Simulation summary

[r2SCAN] HfTiAs2Te2 in Imm2: stiffness coefficient c44 = 68.1 GPa, stiffness coefficient c55 = 92.4 GPa, stiffness coefficient c66 = 56.0 GPa
[r2SCAN with HSE06 band edges] indium gallium zinc oxide in R3m, rhombohedral, sodium dopant on an indium site (Na_{In}) (remark: further charges may be stable): no. of unpaired electrons for defect charge 0 = 0.00, no. of unpaired electrons for defect charge -1 = 1, no. of unpaired electrons for defect charge -2 = 0.00
[r2SCAN] Zn4Eu8Ba5O21 in I4/m, tetragonal: rigidity modulus = 53.4 GPa, Young's modulus of elasticity = 140 GPa, Poisson ratio = 0.31, D_calc = 7.37 g/cc, bulk modulus B = 121 GPa, A^U = 0.52
[revTPSS] VCdI4 in C2/m: highest spin moment of any atom = 2.568 μ_B
[revPBE+D3] CuAl2-type iron digermanide (remark: in its own antiferromagnetic order): net magnetization = 0.00 μB per atom
[LDA] CoCu4Al5 in C2/m, (100) surface, 15.0 Å film: near-Fermi-level density of states (DOS, window half-width ≈ 0.2 eV) = 0.408 states/eV per atom
[r2SCAN+U] Li2VF6 in P42/mnm: depth of the other spin channel's band edge below the valence band maximum = 2.32 eV, spin splitting between the conduction band edges = 0.79 eV
[r2SCAN] AuPt4Ba8 in Cm, monoclinic: mean Bader atomic volume of barium = 40.9 Å3, mean Bader atomic volume of platinum = 47.3 Å3, mean Bader atomic volume of gold = 52.7 Å3